{"compound": "P-4m2 AlGaAs2(112) [zincblende (110)] on an I-42d CuInSe2(110) substrate, lattice match 2", "method": "r2SCAN+rVV10", "work of separation per unit area [J/m^2]": 1.41, "minimum atom–atom distance between film and substrate [angstrom]": 2.35, "interfacial dipole energy [eV]": -0.00509}